Computed values

andalusite (Al2SiO5), Si vacancy; HSE06 (remark: further charges may be stable); E(+1/+2) - E_VBM: 1.37 eV; E_CBM - E(+1/+2): 5.46 eV; E_CBM - E(0/+1): 4.50 eV